[r2SCAN+rVV10 with HSE06 band edges] C2/c Y2MoO6(100) on I4/mmm Ca4Sb2O(001): valence offset (film less substrate) = -2.82 eV, conduction offset (film less substrate) = -0.848 eV
[r2SCAN+rVV10 with HSE06 band edges] pyrochlore La2Zr2O7 (110)/SiC (110) [F-43m] interface: valence offset (film less substrate) = -1.39 eV, conduction offset (film less substrate) = 1.93 eV
[r2SCAN+rVV10 with HSE06 band edges] defect chalcopyrite ZnAl2Te4 (100)/cubic TiNiSn (100) interface: valence offset (film less substrate) = -0.45 eV, conduction offset (film less substrate) = 1.15 eV
[r2SCAN+rVV10 with HSE06 band edges] tetragonal K2PdCl4 (001)/cubic BAs (110) interface: valence offset (film less substrate) = -0.40 eV, conduction offset (film less substrate) = 0.89 eV
[r2SCAN+rVV10 with HSE06 band edges] rhombohedral IrF3 (10-11)/orthorhombic AlGaN2 (010) [wurtzite (10-10)] interface: valence offset (film less substrate) = 0.26 eV, conduction offset (film less substrate) = -0.90 eV
[r2SCAN+rVV10 with HSE06 band edges] rhombohedral GeTe (11-20)/cubic Gd2O3 (110) interface (remark: 4f levels left out): valence offset (film less substrate) = 3.22 eV, conduction offset (film less substrate) = -1.47 eV
[r2SCAN+rVV10 with HSE06 band edges] cubic AlP (110)/rhombohedral ZnSnO3 (11-20) interface: valence offset (film less substrate) = 1.64 eV, conduction offset (film less substrate) = 0.756 eV
[r2SCAN+rVV10 with HSE06 band edges] MoSi2-type OsAl2 (001)/palmierite-type Ba3V2O8 (01-12) interface: valence offset (film less substrate) = 4.13 eV, conduction offset (film less substrate) = -0.18 eV